Task: estimate the r2SCAN result for SnI2Cl6 (space group P-1, no. 2) (element: Sn).
Answer: maximum isomer shift difference Δδ between ¹¹⁹Sn sites 0.00 mm/s and ΔEQ(¹¹⁹Sn) 1.62 mm/s